Calculations on AgCdAlTe3 (I-42d) with DD-r2SCANH with spin-orbit coupling yield an excess of the least direct gap over the band gap by DD-r2SCANH of 0.00 eV.
Calculations on olivine-type CaYGaO4 with DD-r2SCANH with spin-orbit coupling yield an excess of the least direct gap over the band gap by DD-r2SCANH of 0.00 eV.